Computed values

## sulvanite Cu<sub>3</sub>NbTe<sub>4</sub>(311) (P-43m)
r²SCAN+rVV10 results
remark: may be polar
E<sub>surf</sub>: 0.7 J m-2

## LiCrSnS4 (Imma), at 600 K
r²SCAN results
phononic part of the thermal conductivity for heat flow along the crystallographic a axis: 5.0 W/m·K
lattice thermal conductivity along [010]: 4.7 W/m·K
lattice part of the thermal conductivity along c: 4.5 W/m·K

## 2H-SnS<sub>2</sub> (P-3m1), +0.8% uniaxial strain along [11-20]
r²SCAN+D3(BJ) results
energy relative to the unstrained structure: 0.531 meV per atom
uniaxial stress (+ tensile, − compressive): 0.962 GPa

## SrIn2I4 (C2/m), at 1 GPa
HSE06 results
calculated band-gap energy: 2.9 eV

## Ti4GaC2 (Cmcm)
r²SCAN results
n(Ti 3d) per atom summed over filled states: 2.8
band center ε_3d − E<sub>F</sub> of occupied Ti states: -2.13 eV
n(Ga 4s) per atom summed over filled states: 1.2
band center ε_4s − E<sub>F</sub> of occupied Ga states: -6.70 eV
n(Ga 4p) per atom summed over filled states: 2.6
band center ε_4p − E<sub>F</sub> of occupied Ga states: -2.22 eV

## FeB-type TiB
r²SCAN results
energy liberated on incorporation of H<sub>2</sub>: 1.44 eV per molecule
H<sub>2</sub> mass uptake (step 1): 0.86 %

## RbBa<sub>2</sub>(N<sub>3</sub>)<sub>5</sub> (P2/c)
r²SCAN results
root-mean-square displacement of Rb along one axis at 0 K: 0.056 Å
root-mean-square displacement of Ba along one axis at 0 K: 0.042 Å
root-mean-square displacement of N along one axis at 0 K: 0.075 Å

## PuZnAsO (R-3m)
r²SCAN results
magnetization: 0.79 T
spin polarisation at the Fermi level: 100 %

## Sr<sub>3</sub>Ce(CO<sub>3</sub>)<sub>3</sub>(PO<sub>4</sub>) (R3m)
r²SCAN+U results
E(VB) − E(VB−1) in the spin channel of the valence-band maximum: 2.04 eV
energy separation between the spin-up and spin-down valence-band maxima: 2.05 eV

## Ca<sub>2</sub>MgTeO<sub>6</sub> (C2/m)
r²SCAN results
ΔE<sub>hull</sub>: 19 meV per atom
crystal binding energy relative to isolated atoms: 5.05 eV/atom
D<sub>calc</sub>: 4.65 g cm⁻³
ΔH<sub>f</sub> (incl. SOC): -2.524 eV/atom

## Y<sub>2</sub>In<sub>3</sub>Ge<sub>3</sub> (Pmmm)
r²SCAN results
DOS at the Fermi level: 0.44 per eV per atom

## NbAu4 (I4/mmm)
r²SCAN results
ε<sub>2</sub>^inter(0.5 eV): 45
ε<sub>2</sub>^inter(0.75 eV): 36
ε<sub>2</sub>^inter(1 eV): 47
ε<sub>2</sub>^inter(1.25 eV): 38
ε<sub>2</sub>^inter(1.5 eV): 28
ε<sub>2</sub>^inter(2 eV): 14

## BaAu<sub>6</sub>Si<sub>8</sub> (R-3), gallium-on-silicon substitution (Ga<sub>Si</sub>) (6-fold site), 1 in 16
MS-B86bl results
remark: doubtful: it includes the strain energy of another functional's geometry
substitution energy: 0.1 eV

## Cu<sub>3</sub>TaSe<sub>4</sub> (110)/LaScO<sub>3</sub> (100) interface
r²SCAN+rVV10 with HSE06 band edges results
valence band offset E<sub>v</sub>(Cu<sub>3</sub>TaSe<sub>4</sub>) − E<sub>v</sub>(LaScO<sub>3</sub>): 1.85 eV
conduction band offset E<sub>c</sub>(Cu<sub>3</sub>TaSe<sub>4</sub>) − E<sub>c</sub>(LaScO<sub>3</sub>): -1.59 eV

## C<sub>3</sub>H<sub>6</sub>Cl<sub>9</sub>N<sub>7</sub>OP<sub>6</sub> (P-1)
r²SCAN+rVV10 results
ΔE<sub>hull</sub>: 111 meV per atom
crystal binding energy relative to isolated atoms: 3.93 eV/atom
D<sub>calc</sub>: 2.09 g cm⁻³

## HfPdAgAl (F-43m)
HSE06 results
average DOS within approximately ±0.2 eV of the Fermi level: 0.290 states/eV per atom
mean Fermi velocity ⟨v<sub>F</sub>⟩: 6.512 10⁵ m/s

## AgCd<sub>2</sub>InSe<sub>4</sub> (I-42m)
r²SCAN + spin-orbit coupling results
remark: The undoped crystal's own electrons and holes change the coefficient by 10 μV/K or more up to 10¹⁹ per cm³ at 900 K, and the second set's often at heavier doping and lower temperature too. Those values hang on the gap, and on giving electrons and holes the same relaxation time. r2SCAN usually makes a gap too narrow. HSE06 gives these bands a gap of 1.13 eV
intrinsic Seebeck coefficient along the a axis at 600 K: -432 μV K⁻¹
intrinsic Seebeck coefficient along the a axis at 900 K: -288 μV K⁻¹
S<sub>c</sub> (undoped, 600 K): -418 μV K⁻¹
S<sub>c</sub> (undoped, 900 K): -280 μV K⁻¹

## LuZnF<sub>5</sub> (C2/c)
r²SCAN results
heat of formation: -3.6 eV/atom

## Ta3Mo2Pd (P4/mmm)
r²SCAN results
D(E<sub>F</sub>) with spin-orbit interaction: 0.68 per eV per atom

## trigonal boria-structured B<sub>2</sub>O<sub>3</sub> (01−11)–W (110) interface
r²SCAN+rVV10 results
remark: this method failed a lab check: a work of adhesion's change between two substrates
separation work: 0.75 J m-2
work of adhesion W<sub>ad</sub> (at most 2γ_metal): 0.75 J m-2
wetting angle: 144 degrees

## Cs<sub>3</sub>Rb<sub>3</sub>VBr<sub>8</sub> (R-3m)
r²SCAN+U+rVV10 results
volume per atom: 43 A^3/atom

## Li4Y3InS8 (R-3m)
r²SCAN results
heat of formation: -1.8 eV/atom

## InGa<sub>12</sub>AlN<sub>14</sub> (Pmc2<sub>1</sub>)
strained cells' stresses (r²SCAN) results
P-wave modulus M as provided to AMSET: 338 GPa

## CuHg<sub>2</sub>NiO<sub>4</sub>(110) (P2/c)
r²SCAN results
E<sub>surf</sub>: 0.4 J m-2

## Fe2CoIr9 (P4/mmm)
r²SCAN results
n(Fe 3d) per atom summed over filled states: 6.5
band center ε_3d − E<sub>F</sub> of occupied Fe states: -3.60 eV
n(Co 3d) per atom summed over filled states: 7.6
band center ε_3d − E<sub>F</sub> of occupied Co states: -2.91 eV
n(Ir 5d) per atom summed over filled states: 7.9
band center ε_5d − E<sub>F</sub> of occupied Ir states: -3.55 eV

## TiPd<sub>2</sub>Zn<sub>3</sub>(110) (P4mm), 4.5 Å film
LDA results
remark: doubtful: it includes the strain energy of another functional's geometry
E<sub>surf</sub>: 1.8 J m-2

## ordered Ge<sub>0.75</sub>Si<sub>0.25</sub>S<sub>2</sub> (I-4)
optB86b-vdW results
calculated band-gap energy: 2.1 eV

## RbBiSiS4 (P21/c)
r²SCAN+rVV10 results
elastic stiffness C44: 11.2 GPa
elastic stiffness C55: 12.4 GPa
elastic stiffness C66: 16.6 GPa
elastic stiffness C15: -10.9 GPa
elastic stiffness C25: -0.1 GPa
elastic stiffness C35: 1.6 GPa

## YGa<sub>4</sub>AlAs<sub>6</sub> (P3m1)
vdW-DF3-opt1 results
volume per atom: 24 A^3/atom

## cation-ordered wurtzite Zn<sub>3</sub>WN<sub>4</sub>, cerium-on-zinc substitution (Ce<sub>Zn</sub>), site 2a at 0 0.17 0
r²SCAN with HSE06 band edges results
(+2/+1) double donor level above the valence band: 1.52 eV
(+2/+1) double donor level below the conduction band: 2.32 eV
(+1/0) donor level above the valence band: 3.02 eV
(+1/0) donor level below the conduction band: 0.82 eV
(0/-1) acceptor level above the valence band: 3.54 eV
(0/-1) acceptor level below the conduction band: 0.30 eV

## beta-Hf<sub>2</sub>O(PO<sub>4</sub>)<sub>2</sub>, at 600 K
r²SCAN results
cubic anharmonic force as a percentage of the harmonic force at classical thermal displacements: 17
percentage contribution of four-phonon processes to the scattering of heat-carrying phonons: 19
percentage of κ<sub>lat</sub> carried by phonon coherences: 18

## Hf2Zr4RuSn2 (Amm2)
MS-PBEl results
average DOS within approximately ±0.2 eV of the Fermi level: 1.007 states/eV per atom